{"formula": "In7As2Sb5", "sg": "R3m, No. 160", "case": "+0.75% uniaxial strain along [11-20]", "xc": "r2SCAN", "lowest zone-center optical phonon frequency (negative if imaginary) [1/cm]": 21.27}
{"formula": "TbAsSe", "sg": "Pnma, No. 62", "case": "at 600 K", "xc": "r2SCAN", "frequency at which the normalised accumulated lattice thermal conductivity for 100 nm crystallites reaches 50% [1/cm]": 81, "frequency at which the normalised accumulated lattice thermal conductivity for 100 nm crystallites reaches 90% [1/cm]": 146}